1. ZnSiO3 in Pnma: r2SCAN+rVV10 total spin moment 0.00 μB/formula unit